Simulation summary

Crystal, Symmetry, System, Theory, Result
Hf2AsTe2, R-3m, -, r2SCAN+rVV10, minimum hafnium–arsenic bond distance d_min 2.70 Å; minimum hafnium–tellurium bond distance d_min 2.87 Å
Mo2C, P-31m, at 300 K, DFT-r2SCAN, upper cut-off frequency enclosing 50% of the integrated spectral thermal conductivity κ(ω) for 100 nm grains 113 1/cm; upper cut-off frequency enclosing 90% of the integrated spectral thermal conductivity κ(ω) for 100 nm grains 230 1/cm
S, Cmcm, at 4.5 GPa, HSE06+D3, theoretical lowest direct bandgap 1.552 eV
ordered W0.25Mo0.75S2, P-6m2, -, r2SCAN and r2SCAN+rVV10, largest component of the Pockels tensor 0.08 pm/V; maximum n³r 4.53 pm/V; maximum electro-optic figure of merit n³r/ε (ε along the field) 0.32 pm/V
RbNa2MnS4, I-42m, -, r2SCAN+rVV10, magnetic moment 0.00 Bohr magnetons per atom
InGa3N3As, Cm, -, MACE-MPA-0 (machine-learned potential), "Voigt–Reuss–Hill shear modulus 38.81 GPa; isotropic Young's modulus in the Voigt–Reuss–Hill (VRH) scheme 102.4 GPa; νH 0.319; theoretical Vickers hardness (Hv, empirical model) 5.860 GPa; longitudinal sound velocity vl (polycrystalline) 4.968 km s⁻¹; isotropic aggregate VS 2.562 km s⁻¹"
CaMg2Sb2, P-3m1, -, HSE06 + spin-orbit coupling, intrinsic conductivity per unit relaxation time (σ/τ) at T = 600 K 9.3e-05 ×10¹⁸ per Ω m s; intrinsic conductivity per unit relaxation time (σ/τ) at T = 900 K 0.0072 ×10¹⁸ per Ω m s
Rb2AuH5, I4mm, "+3.6% biaxial strain in the (001) plane, other dimensions held", GW (G0W0@r2SCAN), theoretical lowest direct bandgap 3.842 eV
ε-AuSn2, -, "(010) slab, Sn-terminated, with Au beneath", DFT-r2SCAN, specific surface energy 0.70 J m⁻²
LaV6Sn6, P6/mmm, -, DFT-r2SCAN, bulk modulus B 80 GPa
K3Y3TcO8, R-3m, -, r2SCAN shifted to the HSE06 gap, direct absorption onset at α = 1 μm⁻¹ 3.74 eV; theoretical optical absorption onset relative to Eg 0.29 eV; coefficient of direct absorption for 589 nm light 0.00 per μm; limiting efficiency of a 0.5-micrometre-thick solar cell based on the direct absorption spectrum 0.4 %
β-MnB4O7, -, -, r2SCAN+U, elastic constant C11 426 GPa; elastic constant C12 158 GPa; elastic constant C13 129 GPa; elastic constant C22 353 GPa; elastic constant C23 128 GPa; elastic constant C33 396 GPa